{"compound": "HfTaC2", "space_group": "P-3m1", "method": "PBEsol", "bulk modulus K [GPa]": 266}
{"compound": "Ta4Co3Sn4", "space_group": "P-43m, cubic", "system": "spin polarisation off", "method": "r2SCAN", "bulk modulus K [GPa]": 158}
{"compound": "wurtzite GaN", "space_group": "P63mc", "system": "-1% biaxial strain in the (0001) plane", "method": "PBEsol", "bulk modulus K [GPa]": 203, "measured": "unstrained GaN (wurtzite, P63mc): bulk modulus = 195 GPa"}
{"compound": "AlB2N2P", "space_group": "I-4m2, tetragonal", "system": "-1.2% biaxial strain parallel to (001)", "method": "PBEsol", "bulk modulus K [GPa]": 230}
{"compound": "YOsGa", "space_group": "Pnma", "method": "r2SCAN", "bulk modulus K [GPa]": 130}
{"compound": "CoZnGe", "space_group": "P4/nmm, tetragonal", "method": "r2SCAN", "bulk modulus K [GPa]": 133}
{"compound": "CaBr2", "space_group": "Fm-3m", "method": "PBEsol", "bulk modulus K [GPa]": 36}
{"compound": "B2 ruthenium aluminide", "space_group": "Pm-3m, cubic", "method": "PBEsol", "bulk modulus K [GPa]": 221, "measured": "bulk modulus = 208 GPa"}
{"compound": "rocksalt cesium iodide", "method": "PBEsol", "bulk modulus K [GPa]": 10, "measured": "CsI (phase not stated): bulk modulus = 12.6 GPa (298 K, adiabatic, from single-crystal elastic constants, ultrasonic)"}
{"compound": "Au (gold)", "space_group": "Fm-3m, cubic", "method": "LDA", "bulk modulus K [GPa]": 191, "measured": "bulk modulus = 173.2 GPa (298 K, isothermal)"}
{"compound": "TiMo2", "space_group": "I4/mmm, tetragonal", "method": "PET-MAD-S 1.6 (machine-learned potential)", "bulk modulus K [GPa]": 162}
{"compound": "TaTiMo", "space_group": "I4mm", "method": "SevenNet-0 (machine-learned potential)", "bulk modulus K [GPa]": 192}